DFT results

DFT (LDA) run on Mg6ZnGa2 [P-62m] finished: unit cell volume (9 atoms) = 167.4 Å³, volume per atom = 18.60 Å³
DFT-r2SCAN run on LiNbS3 [R3c] finished: unit cell volume (hexagonal axes) = 585.8 Å³, number of atoms in the cell = 30
LAK run on Be3CdSe4 [P-43m] finished: unit cell volume = 164.6 Å³, number of atoms in the cell = 8
r2SCAN+rVV10 run on dipotassium tritelluride [Pnma] finished: unit cell volume = 736.0 Å³, number of atoms in the cell = 20